magnesium gold germanide (Mg₆Au₅Ge) (space group #65) | DFT-r2SCAN | gold 5d occupation number per atom 9.8 | EF-referenced center of mass of the occupied Au 5d partial DOS -5.10 eV | germanium 4s occupation number per atom 1.8 | EF-referenced center of mass of the occupied Ge 4s partial DOS -8.53 eV | germanium 4p occupation number per atom 3.9 | EF-referenced center of mass of the occupied Ge 4p partial DOS -3.06 eV
Zr4Ge2CN (space group P-3m1) | DFT-r2SCAN | carbon 2p occupation number per atom 3.3 | EF-referenced center of mass of the occupied C 2p partial DOS -3.32 eV | nitrogen 2p occupation number per atom 4.0 | EF-referenced center of mass of the occupied N 2p partial DOS -5.44 eV
lanthanum metal (space group #191) | DFT-r2SCAN | lanthanum 5d occupation number per atom 2.3 | EF-referenced center of mass of the occupied La 5d partial DOS -0.88 eV | lanthanum 4f occupation number per atom 0.1 | EF-referenced center of mass of the occupied La 4f partial DOS -0.58 eV
rubidium gold zirconium telluride (Rb₂Au₂ZrTe₄) (space group #21) | r2SCAN+rVV10 | rubidium 4p occupation number per atom 6.0 | band center ε_4p − E_VBM of occupied Rb states -11.66 eV | gold 5d occupation number per atom 9.8 | band center ε_5d − E_VBM of occupied Au states -3.98 eV | zirconium 4d occupation number per atom 3.1 | band center ε_4d − E_VBM of occupied Zr states -2.27 eV
barium antimonide (BaSb) (space group #61) | r2SCAN+rVV10 | barium 5p occupation number per atom 6.0 | band center ε_5p − E_VBM of occupied Ba states -13.71 eV | antimony 5s occupation number per atom 1.8 | band center ε_5s − E_VBM of occupied Sb states -8.42 eV | antimony 5p occupation number per atom 4.4 | band center ε_5p − E_VBM of occupied Sb states -1.59 eV
hafnium manganese arsenide (HfMnAs) (space group #62) | DFT-r2SCAN | hafnium 5d occupation number per atom 3.3 | EF-referenced center of mass of the occupied Hf 5d partial DOS -2.98 eV | manganese 3d occupation number per atom 5.8 | EF-referenced center of mass of the occupied Mn 3d partial DOS -2.39 eV | arsenic 4s occupation number per atom 1.5 | EF-referenced center of mass of the occupied As 4s partial DOS -12.77 eV
Sc-Cr-Ru compound Sc₅CrRu₆ (space group #71) | DFT-r2SCAN | scandium 3d occupation number per atom 1.8 | EF-referenced center of mass of the occupied Sc 3d partial DOS -1.95 eV | chromium 3d occupation number per atom 4.9 | EF-referenced center of mass of the occupied Cr 3d partial DOS -2.15 eV | ruthenium 4d occupation number per atom 7.5 | EF-referenced center of mass of the occupied Ru 4d partial DOS -1.92 eV
inverse spinel nickel aluminum oxide (space group #91) | r2SCAN+U | nickel 3d occupation number per atom 8.2 | band center ε_3d − E_VBM of occupied Ni states -2.29 eV | aluminum 3p occupation number per atom 0.7 | band center ε_3p − E_VBM of occupied Al states -4.64 eV | oxygen 2p occupation number per atom 5.2 | band center ε_2p − E_VBM of occupied O states -3.39 eV
Ca₃Mn(SO₄)₂(OH)₆·3H₂O (space group #194) | r2SCAN+U | oxygen 2p occupation number per atom 5.0 | band center ε_2p − E_VBM of occupied O states -2.75 eV
Ba2Au3ZnIn4 (space group P-4m2) | DFT-r2SCAN | indium 5s occupation number per atom 1.5 | EF-referenced center of mass of the occupied In 5s partial DOS -5.37 eV | indium 5p occupation number per atom 2.6 | EF-referenced center of mass of the occupied In 5p partial DOS -2.48 eV
hafnium ruthenium nitride (Hf₃RuN) (space group #63) | DFT-r2SCAN | hafnium 5d occupation number per atom 2.7 | EF-referenced center of mass of the occupied Hf 5d partial DOS -2.47 eV | ruthenium 4d occupation number per atom 7.3 | EF-referenced center of mass of the occupied Ru 4d partial DOS -2.53 eV | nitrogen 2p occupation number per atom 4.1 | EF-referenced center of mass of the occupied N 2p partial DOS -5.08 eV
Nb3RuB7 (space group Cmcm) | DFT-r2SCAN | niobium 4d occupation number per atom 4.1 | EF-referenced center of mass of the occupied Nb 4d partial DOS -4.13 eV | ruthenium 4d occupation number per atom 7.0 | EF-referenced center of mass of the occupied Ru 4d partial DOS -4.27 eV | boron 2p occupation number per atom 2.5 | EF-referenced center of mass of the occupied B 2p partial DOS -6.05 eV
cerium nickel germanide (CeNi₉Ge₄) (space group #140) | DFT-r2SCAN | germanium 4s occupation number per atom 1.4 | EF-referenced center of mass of the occupied Ge 4s partial DOS -9.72 eV | germanium 4p occupation number per atom 3.1 | EF-referenced center of mass of the occupied Ge 4p partial DOS -4.39 eV
C₁₆H₁₄INO (space group #4) | r2SCAN+rVV10 | carbon 2p occupation number per atom 2.8 | band center ε_2p − E_VBM of occupied C states -4.62 eV | hydrogen 1s occupation number per atom 0.7 | band center ε_1s − E_VBM of occupied H states -5.47 eV | oxygen 2p occupation number per atom 4.8 | band center ε_2p − E_VBM of occupied O states -3.38 eV
NbCoSi (space group P4/nmm) | DFT-r2SCAN | niobium 4d occupation number per atom 4.3 | EF-referenced center of mass of the occupied Nb 4d partial DOS -2.74 eV | cobalt 3d occupation number per atom 8.0 | EF-referenced center of mass of the occupied Co 3d partial DOS -2.27 eV | silicon 3p occupation number per atom 2.9 | EF-referenced center of mass of the occupied Si 3p partial DOS -4.09 eV
V-Cu-Au compound V₂CuAu (space group #99) | DFT-r2SCAN | vanadium 3d occupation number per atom 3.9 | EF-referenced center of mass of the occupied V 3d partial DOS -1.41 eV | copper 3d occupation number per atom 9.7 | EF-referenced center of mass of the occupied Cu 3d partial DOS -3.10 eV | gold 5d occupation number per atom 9.6 | EF-referenced center of mass of the occupied Au 5d partial DOS -5.22 eV